Computed values

Q: What does DFT-HSE06 give for SrYAuS3 in P21/m?
A: The cell volume V is 282.2 Å³ and the number of formula units Z is 2.

Task: estimate the DFT-HSE06 result for V$_2$O$_5$ in C2, no. 5.
Answer: cell volume V (Z = 4) 495.6 Å³ and volume per atom 17.70 Å³

Task: estimate the rVV10 result for C₅H₅ClIAs in P2₁/m.
Answer: cell volume V 421.1 Å³ and number of formula units Z 2

Q: What does GFN1-xTB (tight binding) give for Ga$_4$NP$_3$ in P3m1, no. 156?
A: The cell volume V is 162.6 Å³ and the number of atoms in the cell is 8.

Q: What does r2SCAN+U give for F6 Li2 U1 in P321?
A: The cell volume V (Z = 1) is 98.64 Å³.

Q: What does r2SCAN+rVV10 give for NaSnP in R3m, no. 160?
A: The cell volume V (hexagonal axes, Z = 3) is 230.6 Å³.

Task: estimate the PET-MAD-S 1.6 (machine-learned potential) result for Ga4NP2As in Pm.
Answer: cell volume V (Z = 1) 146.3 Å³

Task: estimate the DFT-r2SCAN result for La$_4$YCu$_5$ in P4/mmm, no. 123.
Answer: cell volume V (Z = 1) 234.8 Å³

Task: estimate the DFT-PBEsol result for Nb$_4$Mn$_3$Fe in Pmmm, no. 47.
Answer: cell volume V (Z = 1) 110.7 Å³ and volume per atom 13.83 Å³

Q: What does DFT-r2SCAN give for Ga$_3$AlNAs$_3$ in Cm, no. 8?
A: The cell volume V is 310.2 Å³, the number of atoms in the cell is 16 and the volume per atom is 19.39 Å³.

Q: What does r2SCAN+D4 give for Eu$_3$Fe$_5$O$_{12}$ garnet?
A: The cell volume V is 1930 Å³ and the number of atoms in the cell is 160.

Task: estimate the DFT-PBE result for GeC7 in P-43m.
Answer: cell volume V 57.74 Å³ and number of formula units Z 1